Computed values

β-Si3N4 [P63/m], Hf on Si's site next to Si on N's site by HSE06 (remark: some electrons of Hf_Si–Si_N(-3) may be the host's own; shallow levels aren't counted) -> lower limit of the stable charge-state range -3 e
ZrSiO4 [I41/amd], Al on Si's site next to Al on Si's site by HSE06 (remark: shallow levels aren't counted) -> lower limit of the stable charge-state range -2 e
wurtzite GaN [P63mc], C on N's site next to interstitial F by HSE06 (remark: C_N–F_i can rearrange into a lower defect; shallow levels aren't counted) -> lower limit of the stable charge-state range -2 e
tetragonal germanium dioxide, defect pair of Ga substituting for Ge and Al substituting for Ge by HSE06 (remark: shallow levels aren't counted) -> lower limit of the stable charge-state range -2 e